First-principles data

crystal & space group & functional & density [g/cm³] & cohesive energy [eV/atom] & states at Fermi level [per eV per atom] \\
\hline
Sr4IrPt3 & Pmma & r2SCAN+rVV10 & 8.65 & 4.89 & 0.274 \\
intermetallic NaIn₂Sn & No. 123 & r²SCAN & 6.06 & 2.41 & 0.35 \\